| formula | space group | method | remark | net magnetic moment [μB/formula unit] |
|---|---|---|---|---|
| tetragonal Hf3FeRh2 | P4/mmm | OFR2 | doubtful | 0.90 |
| rhombohedral TlIn(CN2)2 | R-3m | r²SCAN+rVV10 | - | 0.00 |
| cubic CaAuBi | F-43m | r²SCAN | - | 0.00 |
| Ta3Nb2O11ClF | P1 | r²SCAN+D4 | - | 0.00 |
| orthorhombic Cr4MnCoC2 | Pmc21 | GGA-PBE | - | 0.00 |
| monoclinic Ti3Te | P21/m | r²SCAN | - | 0.00 |
| LaAuSn3 | I4mm | r²SCAN | - | 0.00 |
| NaPbMnH6 | F-43m | AM05 | another spin order may be lower | 2.00 |
| orthorhombic Rb2CrCl4 | Cmce | r²SCAN+rVV10 | the magnetic order is undecided | 4.00 |
| monoclinic Fe2IrRh6 | C2/m | EV93 | other calculations of this phase find no net moment | 6.13 |
| Ti3Mn3Sn2 | P-6m2 | GGA-PBEsol | another spin order may be lower | 4.06 |
| rhombohedral Bi8Te3 | R-3m | vdW-DF3-opt2 | - | 0.00 |
| K4Mn3ZnF12 | Im-3m | PBE+U | another spin order may be lower | 5.0 |
| triclinic CdS2O7 | P1 | r²SCANh | - | 0.00 |
| orthorhombic CsPt5SnTe2 | Pmma | r²SCAN | - | 0.00 |
| hexagonal Nd7Pt3 | P63mc | r²SCAN | 4f moments left out | 0.00 |
| hexagonal CaPtP | P-6m2 | r²SCAN | - | 0.00 |
| B20 MnSi | P213 | r²SCAN | - | 1.91 |
| Sr2CoO3Cl | Cmme | r²SCAN+U+rVV10 | - | 0.00 |
| rhombohedral Co3CuGe4 | R3 | r²SCAN | - | 0.94 |
| hexagonal Co4NiCu | P-6 | DFT-LDA | - | 6.87 |
| rhombohedral Ba3Lu4O9 | R3 | r²SCAN | - | 0.00 |
| orthorhombic YbMnB4 | Cmmm | r²SCAN | - | 0.00 |
| tetragonal La6Mn4Co9Sb | I4/mcm | r²SCAN | - | 0.00 |